| Compound | Space group | Theory | Theoretical bandgap energy [eV] |
|---|---|---|---|
| Ti2AgCu | P4mm | rVV10 | 0.00 |